Computed values

Compound, Symmetry, Functional, Remark, Magnetic moment per formula unit [μB]
K₂BaMnV₂O₈, "P3̄m1, #164", HSE12, -, 5.00
Na4WO5, P-1, r2SCAN meta-GGA, -, 0.00
CuNb4Te2Se6, C2/m, r²SCAN+D4, -, 0.00
Ca-In-Al compound Ca₅InAl₂, "I4/mcm, #140", r2SCAN meta-GGA, -, 0.17
AlB2-type hafnium diboride, "P6/mmm, #191", r²SCAN+rVV10, -, 0.00
Cr2NiPtN, P4/mmm, DFT-LDA, another spin order may be lower, 3.79
chalcopyrite AgFeSe₂, -, PBE0, in its own antiferromagnetic order, 0.00
Si₁₆C₁₅N, "Cm, #8", HSEsol, -, 0.00